Calculated properties

| formula | symmetry | system | lab value | method | remark | result |
|---|---|---|---|---|---|---|
| Ag2HgSnSeS3 | Cm | - | - | r²SCAN+rVV10, harmonic, at constant volume | - | CV(298 K) from r2SCAN harmonic phonons 187.2 J/(mol K) |
| amorphous Ti60Al40 oxide | - | - | - | r²SCAN+rVV10 | a learned potential made the glass | vibrational entropy at 300 K 1.84 k_B per atom; vibrational zero-point energy 81.3 meV/atom |
| scandium aluminate (ScAlO3) | Pbcn | - | - | r²SCAN, quasi-harmonic to first order, at constant pressure, with the electrons' part, if any | - | r2SCAN isobaric heat capacity at 300 K 87.5 J/(mol K) |
| niobium dioxide (NbO2) | P2_1/c | - | NbO2 (I41/a): heat capacity 57.5 J/(mol K) (298 K) | DFT (r2SCAN) | - | molar heat capacity at constant volume at 50 K 4.8 J/(mol K); molar heat capacity at constant volume at 100 K 18.3 J/(mol K); molar heat capacity at constant volume at 200 K 43.2 J/(mol K); molar heat capacity at constant volume at 298 K 56.7 J/(mol K); molar heat capacity at constant volume at 600 K 69.3 J/(mol K); molar heat capacity at constant volume at 1000 K 72.9 J/(mol K) |
| Sc5CoIn4 | P4/mmm | - | - | DFT (r2SCAN) | - | convex hull distance ΔE_hull 3 meV/atom; cohesive energy (E_coh) 3.97 eV atom⁻¹; electronic DOS g(EF) 0.43 per eV per atom; γ_band 10.2 mJ/(mol K²); mass density 5.86 g cm⁻³ |
| NiCuAl2 | P3m1 | - | - | PBEsol+DMFT | - | Sommerfeld parameter γ 4.320 mJ/(mol K²) |
| C4H2O3 | P2_12_12_1 | - | - | r²SCAN+rVV10 | - | molar heat capacity at constant volume at 50 K 31.5 J/(mol K); molar heat capacity at constant volume at 100 K 51.3 J/(mol K); molar heat capacity at constant volume at 200 K 76.5 J/(mol K); molar heat capacity at constant volume at 298 K 101.7 J/(mol K); molar heat capacity at constant volume at 600 K 154.8 J/(mol K); molar heat capacity at constant volume at 1000 K 186.3 J/(mol K) |
| Ni5AuSn6 | R-3 | -2.25% biaxial strain in the (0001) plane | - | PBEsol+DMFT | - | Sommerfeld parameter γ 15.47 mJ/(mol K²) |